{"compound": "dolomite-type MnSn(BO3)2", "method": "r2SCAN + spin-orbit coupling", "magnetocrystalline anisotropy K [MJ/m³]": 0.027, "MCA energy [meV per magnetic atom]": 0.017}